At the DFT-r2SCAN level, Ni3Si on Si(111), with segregated Hf shows an interface energy of 0.10 J/m2.
According to MACE-MPA-0 (machine-learned potential), SrPbHf₂O₆ (Pmma) (Pmma order with 33% unlike pairs) has an E − E(Imm2 ordering) of 0.883 meV atom⁻¹.
According to r²SCAN+rVV10, CH6MnN10 (P21/c) has a ⟨V_Bader⟩(Mn) of 9.6 Å3, a ⟨V_Bader⟩(C) of 9.8 Å3, a ⟨V_Bader⟩(N) of 14.1 Å3 and a ⟨V_Bader⟩(H) of 4.6 Å3.
According to DFT-r2SCAN, ScCu3 (Pmmn) has a Cu–Cu nearest-neighbor distance of 2.52 Å and a closest Sc–Cu contact distance of 2.68 Å.
At the DFT-r2SCAN level, PaCuGeO (P4/nmm) shows a DOS(EF) (with SOC) of 0.20 per eV per atom.
According to r²SCAN+rVV10, Ba₂BiBr (R3̄m) has an in-plane (ab) hole effective mass of 1.5 m_e and a mh* (∥ c) of 2.4 m_e.
According to r²SCAN+U+rVV10, MnBr₂ (R3̄m) has an electron effective mass for density of states calculations of 5.3 m_e, an effective density of states in the conduction band at room temperature of 3.1e+20 per cm³, a separation between the lowest conduction band and the next one of the same spin of 0.81 eV, a hole eff. mass of 2.4 m_e, a density of states effective mass of holes of 4.9 m_e and a hole effective density of states (Nv) at room temperature of 2.7e+20 per cm³.
At the r²SCAN + SOC level, double perovskite Ba₂CoReO₆ shows a magneto-crystalline anisotropy energy density K_MCA of -0.39 MJ/m³, a magnetic anisotropy energy (MAE) of -0.33 meV per magnetic atom and a spin magnetization μ₀M of 0.18 T.
At the DFT-r2SCAN level, LiH₂C₅O₄ (P1̄) (at 300 K) shows a frequency at 50% cumulative lattice thermal conductivity for 100 nm grains of 56 cm-1.
According to DFT-r2SCAN, B2 PdCu (Pm-3m) has an ε2 at 0.5 eV excluding the intraband (Drude) term of 23, an ε2 at 0.75 eV excluding the intraband (Drude) term of 28, an ε2 at 1 eV excluding the intraband (Drude) term of 22, an ε2 at 1.25 eV excluding the intraband (Drude) term of 18, an ε2 at 1.5 eV excluding the intraband (Drude) term of 24 and an ε2 at 2 eV excluding the intraband (Drude) term of 19.
At the DFT-r2SCAN level, V₅NiPd₄ (P4/mmm) shows a N_3d(EF) of V in states/(eV·V atom) of 1.21, a N_3d(EF) of Ni in states/(eV·Ni atom) of 0.86 and a N_4d(EF) of Pd in states/(eV·Pd atom) of 0.35.
At the r²SCAN+U level, AgV₂(PO₄)₃ (R3̄c) shows a shear modulus G of 49.0 GPa, a Young's modulus E of 132 GPa, a Poisson's ratio of 0.35, a crystal density of 3.65 g/cm³, a bulk modulus of 146 GPa and an elastic anisotropy (universal index) of 0.50.
According to DFT-r2SCAN, perovskite NdRhO₃ has a percent change in lattice parameter a per 1% change in volume of 0.21, a percentage b-axis strain at 1% volumetric strain of 0.32 and a relative change in cell parameter c (%) for a relative volume change of 1% of 0.48.
At the DFT-r2SCAN level, Sc₆As₂P₃Se (C2/m) (remark: metallic, and in good metals electrons carry most of the heat) shows a ratio of bulk modulus to shear modulus of 1.43, a longitudinal sound velocity of 6.71 km s⁻¹, a speed of sound (transverse waves) of 4.04 km s⁻¹, a mean sound velocity vm of 4.46 km s⁻¹, a Debye temperature (ΘD) of 493 K and a theoretical minimum κL of 1.1 W/m·K.
According to r²SCAN+rVV10, the (001) surface plane of AgInGa₄Te₈ (C2) (a half-occupied layer of Te termination above Te and AgGa, from the bulk band edges) has an E_vac − E_CBM of 5.2 eV.
At the DFT-HSE06 level, Ce2Ru2Zn (Immm) shows a density of states N(E) averaged over approximately EF ± 0.2 eV of 0.713 states/eV per atom.